DFT results

| compound | symmetry | theory | result |
|---|---|---|---|
| Pd3Au4Al4 | Immm | r²SCAN | unscreened intraband plasma energy 5.23 eV; lowest principal unscreened plasma frequency 5.09 eV; localized surface plasmon resonance quality factor −ε_1/ε_2 at 633 nm 0.14; absorptance averaged over the solar spectrum in the opaque limit 37 %; visible light transmittance of a 10 nm film 23 %; hyperbolic bandwidth 0.00 eV |
| FePSe | Pmn21 | r²SCAN | density of electronic states g(E) within roughly 0.2 eV on either side of the Fermi level 0.138 states/eV per atom; spin polarization near the Fermi level -14.61 %; largest local spin magnetic moment μ_spin 0.891 Bohr magnetons |
| monoclinic Na3Ce2AcTe6 | C2/m, #12 | r2SCAN+rVV10 | magnetic moment per atom 0.00 Bohr magnetons per atom |
| NiFeN | P4/mmm | r²SCAN | volume per atom 9.7 Å3/atom |
| monoclinic Li4PtRuO6 | C2, #5 | r²SCAN | energy above hull (E_hull) 42 meV/atom; cohesive energy 4.53 eV/atom; density 6.37 g/cm^3; spin-orbit-corrected formation energy per atom -1.595 eV/atom |
| orthorhombic CdHgZnS3 | Pmm2, #25 | PBEsol | minimum optical phonon frequency ω_min at the Γ point (imaginary modes negative) 26.13 cm⁻¹ |
| tetragonal SnP | I4mm, #107 | LDA | density of electronic states g(E) within roughly 0.2 eV on either side of the Fermi level 0.242 states/eV per atom; average v_F 13.84 10⁵ m/s |
| Dy3Ir4Ge13 | Pm-3n | r²SCAN | ΔH_f -0.52 eV/atom |